{"formula": "ScHfGa4", "sg": "F-43m", "xc": "MN12-L", "spectral reflectance at 589 nm [%]": 61.42, "index of refraction n for 589 nm light": 4.661, "optical constant k at λ = 589 nm": 4.035, "index of refraction n for 193 nm light": 0.947, "optical constant k at λ = 193 nm": 2.714}